DFT results

formula; symmetry; system; method; DFT-RPBE CO adsorption energy [eV]
Ta5W5Mo2; P4/mmm; slab: large; RPBE; -1.839